Computed values

At the r²SCAN+rVV10 level, C4H8N10O6 in #2 shows an energy above hull of 534 meV/atom, a cohesive energy of 4.22 eV/atom and a density of 1.83 g/cm³.

According to r²SCAN with spin–orbit coupling, CrTiGeO6 in P42nm has an orbital moments (spins along c, Cr) of -0.029 μB and an orbital moments (spins along a, Cr) of -0.030 μB.

According to DFT (r2SCAN), a neutral Co vacancy in AlGaNi2Co2Ti2 in #115 (32-atom cell) has a density of states within about 0.4 eV of the Fermi level of 0.335 states/eV per atom, a spin polarisation near the Fermi level of 56.99 %, a net spin moment of the cell of 12.99 μB and a largest spin moment on one atom of 1.449 μB.

At the PET-OMat-S (machine-learned potential) level, CuAu5Ga2Bi2 in P3m1 shows an elastic constant C44 of 4.86 GPa, a Poisson's ratio (Hill average) of 0.426, a longitudinal speed of sound in a polycrystal of 2.488 km/s, a transverse speed of sound in a polycrystal of 0.891 km/s and an elastic Debye temperature of 106.2 K.

According to r²SCAN+rVV10, Ge2TeS6 in C2 has a density of 3.44 g/cm³, an energy above competing phases of 29 meV/atom and a cohesive energy of 3.47 eV/atom.

At the r²SCAN+rVV10 shifted to the HSE06 gap level, Bi2PmCs3Te6 in #12 (remark: 4f levels left out) shows a calculated onset above band gap of 0.17 eV, an onset of direct absorption at 10 per μm of 2.53 eV, a direct absorption at 589 nm of 0.00 per μm and an efficiency of an ideal solar cell 0.5 μm thick by direct absorption of 12.3 %.

At the DFT (r2SCAN) level, Co9Nb2Zr in #166 shows a formation energy of -0.07 eV per atom.

At the DFT (r2SCAN) level, MgBa2Sb2 in #36 shows a lowest optical phonon at the zone centre (negative if imaginary) of 50.36 cm⁻¹, a mean lattice thermal conductivity at 300 K of 1.631 W/(m K) and a mean lattice thermal conductivity at 300 K with a single isotope of each element of 1.639 W/(m K).

According to DFT-PBEsol, Zr4AsO2S in P-6m2 has a lowest optical phonon at the zone centre (negative if imaginary) of 104.5 cm⁻¹.

At the r²SCAN+rVV10 level, TiN (100) on BaS3 (001) shows a shortest distance across of 2.60 Å and an interface dipole of -1.45 eV.

According to DFT (r2SCAN), ThPtRa2O6 in #225 has an energy above hull of 0.0 meV/atom, a cohesive energy of 5.82 eV/atom, a density of 10.13 g/cm³ and a formation energy with spin-orbit coupling of -2.674 eV/atom.

At the r²SCAN with spin–orbit coupling level, negative charge carriers (e⁻) in Sn2PdFeNb2 in #122 (remark: The undoped crystal's own electrons and holes change the coefficient by 10 μV/K or more up to 10¹⁸ per cm³ at 600 K and up to 10¹⁹ at 900 K, and the second set's often at heavier doping and lower temperature too. Those values hang on the gap, and on giving electrons and holes the same relaxation time. HSE06 gives these bands a gap of 0.81 eV) shows a highest power factor over relaxation time (with a coefficient of at least 100 microvolt per K, 300 K) of 13 ×10¹⁰ W/(m K² s).